When fluorite-type Sn$_2$Pt is calculated with DFT (r2SCAN), the unit cell volume is 272.2 Å³ and the number of formula units Z is 4. When Cu$_5$Pd$_2$ in C2/c is calculated with r2SCAN+rVV10, the unit-cell volume (Z = 4) is 346.4 Å³. When NaCl-type ThGe is calculated with DFT (r2SCAN), the conventional cell volume (Z = 4) is 226.2 Å³ and the volume per atom is 28.27 Å³. When NiSb in F$\bar{4}$3m is calculated with DFT (PBEsol), the volume of the unit cell is 181.2 Å³, the number of formula units Z is 4 and the volume per atom is 22.66 Å³. We ran PET-OMat-S (machine-learned potential) on Ni$_3$Cr in Pmmn and found that its volume of the conventional unit cell is 87.08 Å³, its number of atoms in the cell is 8 and its volume per atom is 10.88 Å³. We ran DFT (PBE) on Pb2ZrTiO6 in I4mm and found that its unit-cell volume is 283.3 Å³, its number of atoms in the cell is 20 and its volume per atom is 14.17 Å³. We ran DFT (PBEsol) on CsKBr2 in Fm-3m and found that its unit cell volume is 557.7 Å³ and its number of atoms in the cell is 16. We ran DFT (r2SCAN) on Al$_2$Ni$_2$YSi in P6/mmm and found that its conventional cell volume (18 atoms) is 269.8 Å³. We ran r2SCAN+rVV10 on SnSr$_3$O$_5$ in I4/mcm and found that its unit cell volume is 563.8 Å³, its number of formula units Z is 4 and its volume per atom is 15.66 Å³. When SiGe$_3$O$_8$ in C2 is calculated with DFT (r2SCAN), the unit-cell volume is 348.4 Å³, the number of formula units Z is 2 and the volume per atom is 14.52 Å³. We ran HSE12 on InLaSi$_2$ in P$\bar{3}$m1 and found that its volume of the unit cell (8 atoms) is 187.9 Å³ and its volume per atom is 23.49 Å³. When Cu$_2$IrLa$_4$Si$_3$HBr in P3m1 is calculated with DFT (r2SCAN), the volume of the conventional unit cell (Z = 1) is 260.0 Å³. When ScY$_2$MgN in P4/mmm is calculated with optB86b-vdW, the unit cell volume (5 atoms) is 106.0 Å³ and the volume per atom is 21.19 Å³. We ran DFT (PBEsol) on Sc5InN6 in C2/m and found that its volume of the conventional unit cell (24 atoms) is 273.1 Å³. When V$_2$HgRbBr$_8$ in C2/m is calculated with r2SCAN+U+rVV10, the cell volume (Z = 2) is 805.9 Å³. We ran AM05 on Sn$_3$O$_4$ in Pbam (remark: doubtful: it relaxed to a cell whose proportions differ from the given one's by over 8%) and found that its conventional cell volume (14 atoms) is 222.8 Å³.